DFT results

1. WMo3Se8 (P-6m2): HSE06+D3 computed lowest direct bandgap 1.91 eV, computed Eg^SOC 1.06 eV, density ρ 8.10 g/cm^3, E_hull (compound itself excluded from the hull) 1 meV/atom
2. AgVP2O7 (P21/c), (10-1) surface, ending in O (out of PO) over O, P (out of PO), O, O, P, 3 O, AgV, AgV, 3 O, P, O, O and PO: r²SCAN+U energy of occupied surface states above the valence band maximum 0.22 eV, directionally averaged tensile surface stress 0.3 N/m
3. wolframite-type InO4V (No. 13), vanadium-on-In antisite defect: r²SCAN with HSE06 band edges (remark: further charges may be stable) unpaired-spin count for q = +2 0.00, unpaired-spin count for q = +1 1, unpaired-spin count for q = 0 2
4. monoclinic Nb3S8W (No. 12): GFN1-xTB (tight binding) lowest q = 0 optical phonon frequency ν_opt (minus sign if imaginary) -92.50 cm⁻¹
5. glassy La2O3–Nb2O5 (52 mol% La2O3, 48 mol% Nb2O5): r²SCAN+rVV10 (remark: a learned potential made the glass) dielectric constant (electronic part) 4.35, static permittivity εs 23.2
6. trigonal ordered Cs1.5Rb1.5Bi (No. 156): r²SCAN+rVV10 shifted to the HSE06 gap refractive index at 589 nm (E ⊥ c) 2.35, refractive index nc at 589 nm 2.55
7. monoclinic CuMgTe3Y (No. 11): r²SCAN+rVV10 shifted to the HSE06 gap computed blueshift of the absorption onset from the bandgap 0.13 eV, direct absorption edge (α = 10 μm⁻¹) 2.44 eV, α_direct at λ = 589 nm 8.5 per μm, η_max of an ideal 0.5 μm thick solar cell (direct transitions only) 26.3 %
8. tetragonal Ba2CuGe3Pd4 (No. 115): DFT-r2SCAN dNN(Pd–Ge) 2.55 Å, dNN(Pd–Cu) 2.58 Å, dNN(Ba–Cu) 3.38 Å
9. Cs4Co3F10 (P-1): r²SCAN+U average partial charge on cesium by Bader partitioning 0.92 e, average partial charge on cobalt by Bader partitioning 1.51 e, average partial charge on fluorine by Bader partitioning -0.82 e
10. triclinic AlPSSe3 (No. 1): DFT-r2SCAN refractive index for light polarized at θ = 70° from z and φ = 67° from x 2.367, refractive index for light polarized at θ = 77° from z and φ = 162° from x 2.409, refractive index for light polarized at θ = 24° from z and φ = −76° from x 2.445
11. tetragonal CuTi2W (No. 123): DFT-r2SCAN (remark: metallic, and in good metals electrons carry most of the heat) electronic heat conductivity λe at 300 K by the Wiedemann–Franz–Lorenz law 24 W/mK, B/G 2.91, speed of longitudinal sound waves 4.98 km s⁻¹, speed of sound (transverse waves) 2.42 km s⁻¹, mean sound speed 2.72 km s⁻¹, Debye temperature (ΘD) 327 K, theoretical minimum κL 0.89 W/mK
12. Ru2Pt3 (R-3m), (10-11) surface, ending in half a plane of Pt over Ru, Pt and Pt: DFT-r2SCAN surface energy 2.48 J/m^2